Simulation summary

compound	space group	functional	volume per atom [Å³ per atom]
NiIn2Sb3	C2/c	r2SCAN+rVV10	24.5